Co7Ge2Zn6 (Fd-3m)
functional: PBE
volume of the unit cell: 1498 Å³
number of formula units Z: 8

BaO6SrTi2 (I4mm)
functional: rigid-ion Morse (force field)
remark: doubtful
volume of the unit cell: 249.3 Å³
number of atoms in the cell: 20

Al7GaO24Y8 (P-1)
functional: r2SCAN
volume of the unit cell: 411.2 Å³
number of formula units Z: 1

InTl (P4/mmm)
functional: PET-MAD-S 1.6 (machine-learned potential)
volume of the unit cell (Z = 1): 57.09 Å³

Bi2Cs2Se6U (C2/m)
functional: r2SCAN+rVV10
volume of the unit cell (22 atoms): 785.8 Å³

SrCu2Al (C2/m)
functional: r2SCAN
volume of the unit cell: 168.8 Å³
number of formula units Z: 2

As5La6P (C2/m)
functional: r2SCAN
volume of the unit cell (24 atoms): 706.4 Å³

Ta4Mo (R-3m)
functional: HSE06
volume of the unit cell (hexagonal axes): 262.4 Å³
number of atoms in the cell: 15
volume per atom: 17.49 Å³

RuCu11 (C2/m)
functional: PBEsol
volume of the unit cell: 277.2 Å³
number of formula units Z: 2

PtBi2 (I4/mmm)
functional: PET-MAD-S 1.6 (machine-learned potential)
volume of the unit cell (6 atoms): 154.0 Å³
volume per atom: 25.66 Å³

BKO2 (R-3c)
functional: AM05
volume of the unit cell (hexagonal axes, Z = 18): 1058 Å³

HfCrN2 (Pmm2)
functional: PET-OMat-S (machine-learned potential)
volume of the unit cell: 39.95 Å³
number of atoms in the cell: 4
volume per atom: 9.989 Å³

MoRe2Ti (Fm-3m)
functional: optB88-vdW
volume of the unit cell (16 atoms): 244.0 Å³
volume per atom: 15.25 Å³

Ag8Al7GaMg16Te32 (I-42m)
functional: HSEsol
volume of the unit cell: 4024 Å³
number of atoms in the cell: 128

Si2H2Te (P21/m)
functional: r2SCAN+rVV10
volume of the unit cell (10 atoms): 208.1 Å³

Mg2(BO3)(OH) (Pna21)
functional: r2SCAN+rVV10
volume of the unit cell: 279.0 Å³
number of formula units Z: 4